{"formula": "Zn3CdSe4", "sg": "Cm, no. 8", "xc": "Stillinger-Weber (force field)", "unit cell volume (16 atoms) [Å³]": 382.6, "volume per atom [Å³]": 23.91}